- Y3Cu9Zn2 [Immm, no. 71]: DFT (r2SCAN) Cu–Cu nearest-neighbor distance 2.43 Å, Cu–Zn nearest-neighbor distance 2.47 Å, Y–Cu nearest-neighbor distance 2.89 Å
- Ca2MgS3 [Immm]: DFT (r2SCAN) Mg–S nearest-neighbor distance 2.66 Å, Ca–S nearest-neighbor distance 2.77 Å
- KLiS5 [P-1, no. 2]: r²SCAN+rVV10 S–S nearest-neighbor distance 1.98 Å, Li–S nearest-neighbor distance 2.48 Å, K–S nearest-neighbor distance 3.21 Å
- YScZn [Pnma, no. 62]: DFT (r2SCAN) Sc–Zn nearest-neighbor distance 2.86 Å, Y–Zn nearest-neighbor distance 2.89 Å
- Y3Ni2Zn [P4/mmm, no. 123]: DFT (r2SCAN) Y–Ni nearest-neighbor distance 2.92 Å, Y–Zn nearest-neighbor distance 3.06 Å
- Sr2Au2Sb [C2/m, no. 12]: r²SCAN+rVV10 Au–Au nearest-neighbor distance 2.73 Å, Au–Sb nearest-neighbor distance 2.73 Å, Sr–Au nearest-neighbor distance 3.23 Å
- Sr2ZnSbO6 [R-3, no. 148]: DFT (r2SCAN) Sb–O nearest-neighbor distance 1.97 Å, Zn–O nearest-neighbor distance 2.05 Å, Sr–O nearest-neighbor distance 2.57 Å
- α-LiFe5O8: r²SCAN+U Fe–O nearest-neighbor distance 1.88 Å, Li–O nearest-neighbor distance 2.11 Å
- ScWMo2 [Imm2, no. 44]: DFT (r2SCAN) Mo–Mo nearest-neighbor distance 2.68 Å, W–Mo nearest-neighbor distance 2.69 Å, Sc–Mo nearest-neighbor distance 2.79 Å
- MgAu6In [Amm2]: DFT (r2SCAN) Au–Au nearest-neighbor distance 2.88 Å, Au–In nearest-neighbor distance 2.91 Å, Mg–Au nearest-neighbor distance 2.91 Å
- Sc2Zr4Ge3C3 [C2/c, no. 15]: DFT (r2SCAN) Zr–C nearest-neighbor distance 2.28 Å, Sc–C nearest-neighbor distance 2.31 Å, Sc–Ge nearest-neighbor distance 2.82 Å, Zr–Ge nearest-neighbor distance 2.83 Å
- EuSi2 [P6/mmm, no. 191]: DFT (r2SCAN) Si–Si nearest-neighbor distance 2.34 Å, Eu–Si nearest-neighbor distance 3.17 Å